At the PET-MAD-S 1.6 (machine-learned potential) level, ScZr<sub>2</sub>Rh<sub>4</sub>Zn [R-3m] ((11-20) plane strained biaxially by +3%) shows a volume per atom of 16.6 Å³/atom. At the DFT-r2SCAN level, CuAuZn [I4mm] shows an unscreened intraband plasma energy of 9.03 eV, a localised surface plasmon Q factor (−ε<sub>1</sub>/ε<sub>2</sub>) for 633 nm light of 3.0, a solar energy absorption of an opaque layer of 19 %, a T<sub>vis</sub> of a 10 nm film of 48 %, a hyperbolic bandwidth of 0.00 eV and an average imaginary part of the interband relative permittivity (800–2500 nm) of 14. According to r2SCAN+rVV10, BiTiS<sub>3</sub> [Pnma] has a DOS(E<sub>F</sub>) (with SOC) of 0.24 per eV per atom. At the r2SCAN + SOC level, TiMnFeSi [F-43m] shows an orbital moment μ<sub>L</sub> of Ti for spins parallel to the a axis of -0.004 Bohr magnetons, an orbital moment μ<sub>L</sub> of Mn for spins parallel to the a axis of 0.028 Bohr magnetons and an orbital moment μ<sub>L</sub> of Fe for spins parallel to the a axis of 0.021 Bohr magnetons. According to PBE0, the Si<sub>Ga</sub>–F<sub>i</sub> pair in InGaZnO<sub>4</sub> [P2/m] (long-range-ordered alloy) (remark: Si_Ga–F_i(0) can rearrange into a lower defect; Si_Ga–F_i can rearrange into a lower defect) has an E(+/0) - E<sub>VBM</sub> of 0.94 eV. According to DFT-PBEsol, ordered Zr<sub>0.5</sub>Ti<sub>0.5</sub>AsTe [Imm2] has a cell length a of 3.602 Å, a unit cell dimension b of 5.301 Å, a lattice parameter c of 13.11 Å, a crystal density of 7.220 g/cm3, a mean nearest-neighbor separation of 2.728 Å and a shortest interatomic distance d<sub>min</sub> of 2.587 Å. According to DFT-r2SCAN, Ba2OsP2 [I4/mmm] (at 3 GPa) has a (V − V<sub>0</sub>)/V<sub>0</sub> of -6.809 %. At the r2SCAN+rVV10 level, Zn<sub>2</sub>SbBr [I-42d] shows a volume per atom of 27.8 Å³/atom. According to DFT-r2SCAN, Sc<sub>2</sub>MgAu<sub>2</sub>Zn<sub>2</sub>Al [P-4m2] has a formation enthalpy of -0.58 eV atom⁻¹. According to DFT-r2SCAN, V<sub>3</sub>Pd<sub>6</sub>Pt<sub>2</sub> [P-1] has a net spin moment of 0.00 μB per atom. At the SCAN level, Ba<sub>2</sub>SrZr<sub>2</sub>HfO<sub>9</sub> [P-3m1] (remark: doubtful: it includes the strain energy of another functional's geometry) shows a formation enthalpy of -3.70 eV atom⁻¹. At the DFT-r2SCAN level, BaMg<sub>2</sub>Sn<sub>2</sub>O<sub>7</sub> [I4/mmm] shows a Fröhlich α (electrons) of 1.65, a polaron binding energy for electrons of 107 meV, a polaronic electron mass of 0.44 m_0, a Fröhlich polaron coupling constant for holes of 4.19, a polaron binding energy for holes of 280 meV and a mean LO phonon frequency ω<sub>LO</sub> of 63 meV. At the DFT-r2SCAN level, Li<sub>2</sub>GaF<sub>5</sub> [P4/mmm] shows a volume per atom of 13.5 Å³/atom. At the r2SCAN with the coupling to phonons level, CaTaN2 [R-3m] shows a linear specific heat coefficient at the r2SCAN level of 6.34 mJ/(mol K²). According to DFT-HSE06, V<sub>Te</sub> in CdAlSbTe [R3m] (remark: further charges may be stable) has an E(2+/0) - E<sub>VBM</sub> of 0.48 eV, an E<sub>CBM</sub> - E(2+/0) of 1.29 eV, an E(0/2-) - E<sub>VBM</sub> of 1.43 eV and an E<sub>CBM</sub> - E(0/2-) of 0.35 eV. At the DFT-HSE06 level, Fe<sub>2</sub>Pt<sub>3</sub>Ni<sub>2</sub> [C2/m] (remark: doubtful) shows a formation enthalpy of -0.36 eV atom⁻¹.